Simulation summary

compound	space group	functional	result
monoclinic NaCH2ON5·2H2O	C2/c	r2SCAN meta-GGA	unit cell volume (Z = 8) 1254 Å³
orthorhombic La2GaAlSi4	Amm2	HSE12s	unit cell volume 326.2 Å³; number of formula units Z 2; volume per atom 20.39 Å³
tetragonal ZrAuGe2	P4/nmm	DFT (PBEsol)	unit cell volume (Z = 2) 141.3 Å³
SeO2	P42/mbc	vdW-DF2	unit cell volume 396.7 Å³; number of atoms in the cell 24; volume per atom 16.53 Å³
CH3Cl3Sn	Pnma	rVV10	unit cell volume 610.3 Å³; number of formula units Z 4
Ru2RhPt	P3m1	DFT (PBEsol)	unit cell volume 110.5 Å³; number of atoms in the cell 8; volume per atom 13.82 Å³
orthorhombic V5Co	Cmmm	DFT-LDA	unit cell volume (12 atoms) 143.7 Å³
ScHfCu4	P4/mmm	DFT (PBEsol)	unit cell volume 87.42 Å³; number of atoms in the cell 6; volume per atom 14.57 Å³
trigonal InBP2	P-3m1	PET-OMat-S (machine-learned potential)	unit cell volume 144.3 Å³; number of atoms in the cell 8
orthorhombic Sr2OI2	Ibam	r2SCAN meta-GGA	unit cell volume (20 atoms) 643.3 Å³
monoclinic Cs2LiSbI5Br	Pm	PET-OMat-S (machine-learned potential)	unit cell volume (10 atoms) 460.1 Å³
rhombohedral NaScSn2O6	R3	DFT (PBEsol)	unit cell volume (hexagonal axes) 363.5 Å³; number of atoms in the cell 30; volume per atom 12.12 Å³
trigonal ScNb3C2P2	P3m1	PET-OMAD-S (machine-learned potential)	unit cell volume (Z = 1) 109.1 Å³; volume per atom 13.64 Å³
In5Ga3N4As4	R3m	r2SCAN meta-GGA	unit cell volume (hexagonal axes) 944.0 Å³; number of formula units Z 3
cubic perovskite SrCoO3	Pm-3m	r2SCAN meta-GGA	unit cell volume (Z = 1) 54.60 Å³; volume per atom 10.92 Å³
rhombohedral Hf2ZrN2	R-3m	r2SCAN meta-GGA	unit cell volume (hexagonal axes, Z = 3) 211.1 Å³